DFT results

Task: estimate the HSE06 hybrid DFT result for a gallium dopant on an aluminum site paired with a zinc dopant on an aluminum site in alpha-Al2O3 in R-3c (remark: some electrons of Ga_Al–Zn_Al(-3) may be the host's own; some electrons of Ga_Al(-2) may be the host's own).
Answer: E_bind (> 0 is attractive) for Fermi energy at the conduction band edge -0.72 eV